Calculated properties

| compound | symmetry | functional | surface energy γ [J/m2] |
|---|---|---|---|
| Cu₂InGaTe₄(110) | I4̄ | DFT-r2SCAN | 0.36 |
| AgScBr₄(100) | Cmmm | DFT-r2SCAN | 0.06 |